First-principles data

formula; symmetry; case; method; remark; result
In3Ni2Co; Cmmm; double counting: fixed, kelvin: 600; PBEsol+DMFT at 600 K with a fixed double counting; -; magnetic-ion PDOS normalized to the total DOS at the poorer DMFT gap edge (0 when the gap is absent or determined by a wide band) 0.0 %
Na4Ti3O6; R-3m; double counting: fixed, kelvin: 600; PBEsol+DMFT at 600 K with a fixed double counting; -; magnetic-ion PDOS normalized to the total DOS at the poorer DMFT gap edge (0 when the gap is absent or determined by a wide band) 0.0 %
LiNi7; Fm-3m; double counting: fixed, kelvin: 600; PBEsol+DMFT at 600 K with a fixed double counting; -; magnetic-ion PDOS normalized to the total DOS at the poorer DMFT gap edge (0 when the gap is absent or determined by a wide band) 0.0 %
CoCsH3; P6_3/mmc; -; PBEsol+DMFT at 600 K with a fixed double counting; -; "magnetic-ion PDOS normalized to the total DOS at the poorer DMFT gap edge (0 when the gap is absent or determined by a wide band) 0.0 %; site-averaged persistent magnetic moment μ_Co in DMFT 0.6 μB"
Ti3Hf2S2; C2/m; double counting: fixed, kelvin: 600; PBEsol+DMFT at 600 K with a fixed double counting; -; magnetic-ion PDOS normalized to the total DOS at the poorer DMFT gap edge (0 when the gap is absent or determined by a wide band) 0.0 %
Mn6NbTa5C2; I4_1md; double counting: fixed, kelvin: 600; PBEsol+DMFT at 600 K with a fixed double counting; -; magnetic-ion PDOS normalized to the total DOS at the poorer DMFT gap edge (0 when the gap is absent or determined by a wide band) 0.0 %
CrMn2Pb2O9; P-1; -; PBEsol+DMFT at 600 K; -; "magnetic-ion PDOS normalized to the total DOS at the poorer DMFT gap edge (0 when the gap is absent or determined by a wide band) 1 %; site-averaged persistent magnetic moment μ_Mn in DMFT 2.9 μB"
Zr4CoS8; Pm; double counting: fixed, kelvin: 600; PBEsol+DMFT at 600 K with a fixed double counting; -; magnetic-ion PDOS normalized to the total DOS at the poorer DMFT gap edge (0 when the gap is absent or determined by a wide band) 0.0 %
Ni9Co2Fe3P7; P-6; double counting: fixed, kelvin: 600; PBEsol+DMFT at 600 K with a fixed double counting; -; magnetic-ion PDOS normalized to the total DOS at the poorer DMFT gap edge (0 when the gap is absent or determined by a wide band) 0.0 %
beta-Co2O3H3Cl; -; double counting: following, kelvin: 600; PBEsol+DMFT at 600 K; -; "magnetic-ion PDOS normalized to the total DOS at the poorer DMFT gap edge (0 when the gap is absent or determined by a wide band) 81 %; site-averaged persistent magnetic moment μ_Co in DMFT 2.9 μB"
karelianite (V2O3); -; double counting: following, kelvin: 600; PBEsol+DMFT at 600 K; -; magnetic-ion PDOS normalized to the total DOS at the poorer DMFT gap edge (0 when the gap is absent or determined by a wide band) 0.0 %
Ni2PdO4; Fd-3m; double counting: fixed, kelvin: 600; PBEsol+DMFT at 600 K with a fixed double counting; -; magnetic-ion PDOS normalized to the total DOS at the poorer DMFT gap edge (0 when the gap is absent or determined by a wide band) 0.0 %
CoMnSmSiC; Amm2; -; PBEsol+DMFT at 600 K with a fixed double counting; 4f levels left out; magnetic-ion PDOS normalized to the total DOS at the poorer DMFT gap edge (0 when the gap is absent or determined by a wide band) 0.0 %
CrAlO3; R-3; double counting: following, kelvin: 300; PBEsol+DMFT at 300 K; -; magnetic-ion PDOS normalized to the total DOS at the poorer DMFT gap edge (0 when the gap is absent or determined by a wide band) 84 %
LiV2S4; Pnnm; double counting: fixed, kelvin: 600; PBEsol+DMFT at 600 K with a fixed double counting; -; magnetic-ion PDOS normalized to the total DOS at the poorer DMFT gap edge (0 when the gap is absent or determined by a wide band) 0.0 %
MnMg3O4; R-3m; double counting: following, kelvin: 600; PBEsol+DMFT at 600 K; -; "magnetic-ion PDOS normalized to the total DOS at the poorer DMFT gap edge (0 when the gap is absent or determined by a wide band) 0.0 %; site-averaged persistent magnetic moment μ_Mn in DMFT 4.8 μB"